| Crystal | Space group | Functional | Result |
|---|---|---|---|
| Sc4FeAl3 | P4/mmm | DFT (r2SCAN) | conventional cell volume 149.0 Å³; number of atoms in the cell 8 |
| Si2BP | I-42d | HSEsol | conventional cell volume (16 atoms) 239.0 Å³ |
| TaRuCo2 | I4/mmm | DFT-PBEsol | conventional cell volume (8 atoms) 100.5 Å³ |
| Hf3CoGa3 | C2/m | DFT-PBEsol | conventional cell volume (28 atoms) 471.6 Å³ |
| NaZnSiO3(OH) | P212121 | DFT (r2SCAN) | conventional cell volume (32 atoms) 368.0 Å³; volume per atom 11.50 Å³ |
| hexagonal close-packed Ag | - | EAM (force field) | conventional cell volume 34.43 Å³; number of atoms in the cell 2 |
| WMo2 | P-3m1 | DFT (r2SCAN) | conventional cell volume (Z = 1) 47.18 Å³ |
| Sn2PbSi2Ge5 | C2 | DFT-PBEsol | conventional cell volume (20 atoms) 515.2 Å³; volume per atom 25.76 Å³ |